{"formula": "tetragonal Ga8PdMg2", "sg": "P4/mmm", "xc": "r²SCAN", "field gradient Vzz (Mg) [×10²¹ V/m²]": 0.36, "field gradient's asymmetry (Mg)": 0.00, "quadrupole coupling size (Mg) [MHz]": 1.73, "highest NQR line (Mg) [MHz]": 0.518}
{"formula": "monoclinic Cu2MoO7Se", "sg": "P21/c", "xc": "r2SCAN+U+rVV10", "mean Bader charge (Cu) [e]": 1.32, "mean Bader charge (Mo) [e]": 2.78, "mean Bader charge (Se) [e]": 2.10, "mean Bader charge (O) [e]": -1.07}
{"formula": "monoclinic Np4Na3O12", "sg": "C2/c", "xc": "r2SCAN shifted to the HSE06 gap", "refractive index at 589 nm (at 20° from a)": 2.09, "refractive index at 589 nm (along b)": 2.18, "refractive index at 589 nm (at 20° from c)": 2.19}
{"formula": "monoclinic Sn2TaZrS8", "sg": "P2/m", "case": "Sn_{i}[0] defect, supercell of 24 atoms", "xc": "rev-vdW-DF2", "density of states within about 0.4 eV of the Fermi level [states/eV per atom]": 0.293}
{"formula": "tetragonal CrTa2B2", "sg": "P4/mbm", "xc": "r2SCAN+SOC", "remark": "The undoped crystal's own electrons and holes change the coefficient by 10 μV/K or more up to 10²¹ per cm³ at 300 K, up to 10²¹ at 600 K and up to 10²¹ at 900 K, and the second set's often at heavier doping and lower temperature too. Those values hang on the overlap, and on giving electrons and holes the same relaxation time. r2SCAN can close a real gap", "undoped Seebeck coefficient (a, 300 K) [μV/K]": -8, "undoped Seebeck coefficient (a, 600 K) [μV/K]": -10, "undoped Seebeck coefficient (a, 900 K) [μV/K]": -13, "undoped Seebeck coefficient (c, 300 K) [μV/K]": 22, "undoped Seebeck coefficient (c, 600 K) [μV/K]": 28, "undoped Seebeck coefficient (c, 900 K) [μV/K]": 25}
{"formula": "tetragonal La2SrS2F4", "sg": "I4/mmm", "case": "n-type carriers", "xc": "HSE06+SOC", "Seebeck coefficient at 300 K (doping 1e+18 per cm³) [μV/K]": -438, "Seebeck coefficient at 300 K (doping 1e+19 per cm³) [μV/K]": -246, "Seebeck coefficient at 300 K (doping 1e+20 per cm³) [μV/K]": -90}
{"formula": "orthorhombic USrO4", "sg": "Pbcm", "xc": "r²SCAN", "rms displacement along one axis at 298 K (Sr) [Å]": 0.100, "rms displacement along one axis at 298 K (U) [Å]": 0.067, "rms displacement along one axis at 298 K (O) [Å]": 0.111}
{"formula": "monoclinic NiBi2CaO6", "sg": "P21/c", "xc": "r2SCAN+U shifted to the HSE06 gap", "refractive index at long wavelengths": 2.64, "electronic permittivity": 6.95, "refractive index at 589 nm": 3.09, "birefringence at long wavelengths": 0.173, "birefringence at 589 nm": 0.360, "onset of direct absorption at 1 per μm [eV]": 2.19}
{"formula": "tetragonal Al3Pd2Co", "sg": "P4/mmm", "xc": "r²SCAN", "net moment [μB/atom]": 0.00}
{"formula": "trigonal MnMgF6", "sg": "P-31c", "xc": "r2SCAN+U", "field gradient Vzz (Mg) [×10²¹ V/m²]": -0.47, "field gradient's asymmetry (Mg)": 0.00, "quadrupole coupling size (Mg) [MHz]": 2.26, "highest NQR line (Mg) [MHz]": 0.677, "field gradient Vzz (Mn) [×10²¹ V/m²]": -0.25, "field gradient's asymmetry (Mn)": 0.00}
{"formula": "rhombohedral Bi2GeSe4", "sg": "R-3m", "case": "V_{Se} defect, Wyckoff position 6c at (0, 0, 0.13), growth conditions giving the defect its lowest formation energy", "xc": "r2SCAN+rVV10 with HSE06 band edges", "remark": "further charges may be stable", "formation energy with Fermi level in mid gap [eV]": 0.91}
{"formula": "U3HfN4", "sg": "P2/c", "xc": "r²SCAN", "density [g/cm³]": 14.25, "energy above competing phases [meV/atom]": 32, "cohesive energy [eV/atom]": 6.86, "states at Fermi level [per eV per atom]": 0.82}
{"formula": "tetragonal Cd5OS4", "sg": "I-4m2", "xc": "r2SCAN+SOC", "remark": "The undoped crystal's own electrons and holes change the coefficient by 10 μV/K or more up to 10¹⁸ per cm³ at 900 K, and the second set's often at heavier doping and lower temperature too. Those values hang on the gap, and on giving electrons and holes the same relaxation time. r2SCAN usually makes a gap too narrow", "undoped conductivity over relaxation time (900 K) [×10¹⁸ per Ω m s]": 0.0076}
{"formula": "trigonal AlMgKBr6", "sg": "P-31c", "xc": "r2SCAN+rVV10", "electron mass (in the ab plane) [m_e]": 0.52, "electron mass (along c) [m_e]": 0.60}
{"formula": "perovskite SnSrO3(100)", "sg": "Pnma", "xc": "PBEsol", "surface energy [J/m2]": 1.28}
{"formula": "monoclinic Np3MgK2O12", "sg": "C2/m", "xc": "r²SCAN", "magnetisation [T]": 0.037}